Crystal  Space group  Case  expt.  Theory  Remark  E<sub>surf</sub> [J m-2]
Zr2V2C3  C2/m  (101) surface  -  r²SCAN  -  2.34
cubic IrNiSi(110) slab  F-43m  film 11.5 angstroms in thickness  -  GGA-PBEsol  -  2.32
tetragonal Sr<sub>5</sub>Pd<sub>2</sub>In(101) slab  I4/mcm  terminated by half a plane of Sr over Sr and Pd  -  r²SCAN  -  0.57
2H-gold(11-20) slab  -  film 5.7 angstroms in thickness  Au (fcc, Fm-3m): mean surface energy 1.4 J/m²  DFT-LDA  doubtful: it includes the strain energy of another functional's geometry  1.69
monoclinic lithium metatitanate(010) slab  C2/c  film 4.3 angstroms in thickness  -  WC  doubtful: it includes the strain energy of another functional's geometry  2.45
hexagonal SrZnOSe(10-10) slab  P6<sub>3</sub>mc  -  -  r2SCAN+rVV10  -  0.66
tetragonal Sc<sub>5</sub>SiS<sub>4</sub>(110) slab  I4/m  terminated by ScS over ScS and ScSi  -  r²SCAN  -  0.91
tetragonal W<sub>4</sub>Mo<sub>5</sub>(110) slab  I4/mmm  film 6.7 angstroms in thickness  -  PET-MAD-S 1.6 (machine-learned potential)  -  3.18
monoclinic HgAs<sub>2</sub>(10-1) slab  C2/m  terminated by half a plane of Hg over As  -  r2SCAN+rVV10  -  0.50
orthorhombic ZrIr<sub>2</sub>Zn(221) slab  Cmcm  -  -  r²SCAN  -  2.04
rhombohedral Zr<sub>5</sub>CN<sub>4</sub>(0001) slab  R-3m  terminated by half a plane of Zr over N, Zr, N and Zr  -  r²SCAN  -  2.90
tetragonal lead hafnium oxide(130) slab  I4/m  -  -  r²SCAN  -  0.41
monoclinic Zr<sub>3</sub>MoC<sub>2</sub>N<sub>2</sub>(010) slab  Cm  film 6.4 angstroms in thickness  -  GGA-PBEsol  -  2.84
rhombohedral HgCdTe<sub>2</sub>(01-15) slab  R3m  -  -  r2SCAN+rVV10  may be polar  0.39
CaLaNd2Te4  P4/mmm  (100) surface  -  r²SCAN  -  0.44
tetragonal LuVRu<sub>4</sub>Sn<sub>2</sub>(112) slab  P4/mmm  -  -  r²SCAN  -  1.96
Sc5Ge4  Pnma  (001) surface  -  r²SCAN  perhaps lowered by a distortion  1.33
monoclinic Cs<sub>2</sub>Sb<sub>3</sub>Te<sub>6</sub>(021) slab  C2/m  -  -  r2SCAN+rVV10  -  0.23
cubic FeIr<sub>7</sub>(110) slab  Fm-3m  terminated by half a plane of Ir over FeIr<sub>3</sub>  -  r²SCAN  -  2.90
hexagonal Zr<sub>2</sub>RuAl<sub>3</sub>(10-11) slab  P6<sub>3</sub>/mmc  terminated by half a plane of Ru over 2 Al  -  r²SCAN  -  2.05
monoclinic Hg<sub>2</sub>InBi<sub>5</sub>(001) slab  Cm  -  -  r2SCAN+rVV10  -  0.47
tetragonal Tl<sub>2</sub>SeBr<sub>6</sub>(301) slab  I4/m  -  -  r²SCAN  -  0.09
orthorhombic VPd<sub>2</sub>(013) slab  Immm  -  -  r²SCAN  -  1.83
tetragonal potassium metagallate(102) slab  I-42d  -  -  r²SCAN  perhaps lowered by a distortion  1.10
monoclinic Ga(OH)<sub>2</sub>F(101) slab  P2<sub>1</sub>/c  -  -  r²SCAN  -  0.66
rock-salt CaTe  Fm-3m  (100) surface  -  r2SCAN+rVV10  -  0.46
tetragonal Pd<sub>5</sub>CdP(113) slab  P4/mmm  -  -  r²SCAN  -  1.44
tetragonal Zn<sub>10</sub>PbSn(100) slab  I4<sub>1</sub>/amd  -  -  r²SCAN  -  0.52
cubic Ba<sub>3</sub>Sn<sub>2</sub>O<sub>5</sub>S<sub>2</sub>(100) slab  I2<sub>1</sub>3  -  -  r2SCAN+rVV10  perhaps lowered by a distortion  0.59
pucherite (bismuth orthovanadate)  -  (010)-oriented surface  -  r2SCAN+rVV10  -  0.50
PbGe7  P-43m  (210) surface  -  DFT-LDA  -  0.86
fluorite-type PtGa<sub>2</sub>(211) slab  -  -  -  r²SCAN  -  1.23